Calculated properties

NiAl (P213) by r²SCAN → volume of the unit cell 95.92 Å³, number of formula units Z 4, volume per atom 11.99 Å³
Ni7GeSi2 (I4/mmm) by r²SCAN → volume of the unit cell 233.4 Å³, number of atoms in the cell 20
Al$_{4}$Ag$_{3}$CuTa$_{4}$ (No. 10) by HSEsol → volume of the unit cell 185.9 Å³, number of atoms in the cell 12, volume per atom 15.50 Å³
TiAgO$_{2}$ (No. 194) by r²SCAN+U → volume of the unit cell 117.8 Å³, number of atoms in the cell 8, volume per atom 14.73 Å³
Sn$_{4}$BiTe$_{2}$Se (No. 10) by r²SCAN+rVV10 → volume of the unit cell (Z = 1) 240.1 Å³, volume per atom 30.01 Å³
Cr$_{3}$RbTeO$_{8}$ (No. 12) by r²SCAN+U → volume of the unit cell 425.6 Å³, number of atoms in the cell 26, volume per atom 16.37 Å³
Pb$_{2}$Sc$_{2}$Mg (No. 127) by SevenNet-l3i5 (machine-learned potential) → volume of the unit cell (10 atoms) 252.4 Å³, volume per atom 25.24 Å³
VTlCs$_{2}$Se$_{4}$ (No. 121) by r²SCAN → volume of the unit cell (16 atoms) 576.4 Å³
AlCdAsSe (No. 160) by TPSS → volume of the unit cell (hexagonal axes, 12 atoms) 311.2 Å³, volume per atom 25.93 Å³
Au2NiSn (P4/mmm) by GGA-PBEsol → volume of the unit cell (Z = 1) 65.59 Å³
GeSi7 (R3) by GFN1-xTB (tight binding) → volume of the unit cell (hexagonal axes, 24 atoms) 491.8 Å³
Cr$_{2}$SO$_{9}$ (No. 65) by SevenNet-0 (machine-learned potential) → volume of the unit cell 286.1 Å³, number of formula units Z 2
Rb3AsSe4 (Pnma) by r²SCAN+rVV10 → volume of the unit cell (32 atoms) 1082 Å³
rock-salt RbH (Fm-3m) by MS2 → volume of the unit cell (Z = 4) 213.0 Å³
Al$_{6}$MnLa (No. 123) by MACE-MPA-0 (machine-learned potential) → volume of the unit cell (Z = 1) 155.5 Å³
Bi$_{2}$TiS$_{6}$ (No. 43) by LDA (remark: doubtful: it relaxed to a cell whose proportions differ from the given one's by over 8%) → volume of the unit cell 2003 Å³, number of formula units Z 8